WC run on Nb6InSn [Pm-3, No. 200] finished: DOS near EF (about ±0.2 eV) = 1.532 states/eV per atom
HSE06 run on CaLaIn4 [Imm2, No. 44], -1% axial strain in the [100] direction finished: DOS near EF (about ±0.2 eV) = 0.432 states/eV per atom, strain energy per atom = 0.599 meV/atom, uniaxial stress (+ tensile, − compressive) = -0.663 GPa
PBEsol run on La2BiTe [I41/amd], (001) surface, 9.7 Å film (remark: doubtful) finished: DOS near EF (about ±0.2 eV) = 0.436 states/eV per atom
HSE06 run on LaPtPdIn [P63mc, No. 186] finished: DOS near EF (about ±0.2 eV) = 0.442 states/eV per atom
WC run on RuNi2Cu2(0001) surface [R-3m, No. 166], 10.2 Å thick layer finished: DOS near EF (about ±0.2 eV) = 0.854 states/eV per atom
PBEsol run on Ag2AsS3(010) surface [Imm2, No. 44], 22.8 Å thick layer finished: DOS near EF (about ±0.2 eV) = 0.381 states/eV per atom
HISS run on IrAgCu2 [P4/mmm], at 5 GPa finished: DOS near EF (about ±0.2 eV) = 0.542 states/eV per atom, mean magnitude of the group velocity on the Fermi surface = 5.508 10⁵ m/s
LDA run on NbAu [Cmme, No. 67] finished: DOS near EF (about ±0.2 eV) = 0.562 states/eV per atom, mean magnitude of the group velocity on the Fermi surface = 5.499 10⁵ m/s, polycrystalline shear modulus in the Voigt-Reuss-Hill approximation = 38.49 GPa, E_VRH = 108.5 GPa, polycrystalline Poisson's ratio ν (Hill average) = 0.409, longitudinal sound speed in the polycrystalline material = 4.186 km s⁻¹
MS2 run on Nb6AlGa [Pm-3, No. 200] finished: DOS near EF (about ±0.2 eV) = 1.421 states/eV per atom
PBEsol+SOC run on Y6FeSn2(10-10) surface [P-62m, No. 189], 7.0 Å thick layer finished: DOS near EF (about ±0.2 eV) = 1.101 states/eV per atom, highest spin moment of any atom = 0.002 Bohr magnetons
MS1 run on Pd4CuIn3 [P4/mmm, No. 123] finished: DOS near EF (about ±0.2 eV) = 0.346 states/eV per atom
PBEsol run on V5In4 [I4/mmm, No. 139] finished: DOS near EF (about ±0.2 eV) = 0.627 states/eV per atom
r²SCAN run on Sc3CuIn2Al3 [P-62m, No. 189] finished: DOS near EF (about ±0.2 eV) = 0.484 states/eV per atom
OFR2 run on SrMgPt2Si2 [P-3m1, No. 164] finished: DOS near EF (about ±0.2 eV) = 0.371 states/eV per atom
AM05 run on Zr3NbAg2 [P4/mmm, No. 123], with the lattice vectors of Zr3NbPd2 finished: DOS near EF (about ±0.2 eV) = 1.077 states/eV per atom
optB88-vdW run on SrMg2Cu2 [I4/mmm] finished: DOS near EF (about ±0.2 eV) = 0.564 states/eV per atom